formula; symmetry; theory; result
Cr5Te6Se2; C2/m; r2SCAN meta-GGA; selenium site moment -0.18 Bohr magnetons
K3Cu2FeF9; P-3m1; r2SCAN+U; "copper site moment -0.59 Bohr magnetons; iron site moment 3.78 Bohr magnetons"